{"formula": "SnSrO3", "sg": "Imma, #74", "case": "positive charge carriers (holes)", "xc": "r²SCAN + SOC", "Seebeck coefficient at 300 K (doping 1e+18 per cm³) [μV/K]": 704, "Seebeck coefficient at 300 K (doping 1e+19 per cm³) [μV/K]": 506, "Seebeck coefficient at 300 K (doping 1e+20 per cm³) [μV/K]": 310, "Seebeck coefficient at 300 K (doping 1e+21 per cm³) [μV/K]": 129}
{"formula": "GaScO3", "sg": "P63cm, #185", "xc": "r2SCAN", "lattice thermal conductivity in its best direction at 300 K by the Boltzmann equation in r2SCAN [W/(m K)]": 13.58}
{"formula": "TeO2", "sg": "Ima2, #46", "case": "(1 1 0) surface, O termination above Te, from the bulk band edges", "xc": "HSE06", "surface electron affinity [eV]": 3.0}
{"formula": "P63/mcm Ta5N6(0001) on I4/mmm MoSi2(110)", "xc": "r²SCAN+rVV10", "work of separation [J/m²]": 2.63, "shortest distance across [Å]": 2.59, "contact potential [eV]": -0.21}
{"formula": "La6SnGe2", "sg": "Immm", "xc": "r2SCAN", "nearest neighbours (Ge–Ge) [Å]": 2.53, "nearest neighbours (La–Ge) [Å]": 3.08, "nearest neighbours (La–Sn) [Å]": 3.39}
{"formula": "Nb4CsCl11", "sg": "Pmma, #51", "xc": "r2SCAN", "distance to the next valence band [eV]": 0.02}
{"formula": "Tl2SnF6", "sg": "P-3m1", "xc": "r²SCAN shifted to the HSE06 gap", "onset of direct absorption at 1 per μm [eV]": 5.55, "calculated onset above band gap [eV]": 0.06, "onset of direct absorption at 10 per μm [eV]": 5.75, "direct absorption at 589 nm [per μm]": 0.00, "efficiency of an ideal solar cell 0.5 μm thick by direct absorption [%]": 0.0}
{"formula": "Zn5HgCdSe7", "sg": "R3m, #160", "xc": "r2SCAN", "volume [Å³ per atom]": 24}